RuAl–ZnS(110) interface
functional: r2SCAN with HSE06 band edges
remark: this method failed a lab check: a barrier's change between two contacts on one III–V crystal; this method failed a lab check: a barrier's change between two nitrides or other such compounds on Si or Ge
electron barrier: 1.54 eV
hole barrier: 1.82 eV

orthorhombic TiSi(001) contact to cubic MgSe2(110)
functional: r2SCAN+rVV10 with HSE06 band edges
remark: this method failed a lab check: a barrier's change between two metals on one substrate
electron barrier: 1.17 eV
hole barrier: 1.50 eV

Pb(001) on AlN(10−10) (wurtzite structure)
functional: r2SCAN+rVV10 with HSE06 band edges
electron barrier: 2.88 eV

H as an interstitial at the interface of NiGe(212) on Ge(001), 1.55×10¹⁴ per cm²
functional: r2SCAN meta-GGA
remark: the Fermi level reaches a band edge; an idealized interface; this method failed its lab check
electron barrier: 0.28 eV
hole barrier: 0.08 eV

amorphous Sc0.8Nb0.2O1.7/GaN interface
functional: r2SCAN with hybrid band edges
remark: a learned potential made the glass; this method failed a lab check: barrier for electrons
electron barrier: 1.386 eV